Tb5S7 [C2/m]; r2SCAN+rVV10; bulk elastic modulus 87 GPa